Calculations on BiCuO8W2 [P1] with PET-MAD-S 1.6+D3(BJ) (machine-learned potential) (remark: doubtful) yield a cell volume (Z = 1) of 157.3 Å³ and a volume per atom of 13.10 Å³. With DFT-PBEsol, we obtain for Ag2BaS3SeSi [P21] a cell volume of 366.9 Å³, a number of formula units Z of 2 and a volume per atom of 22.93 Å³.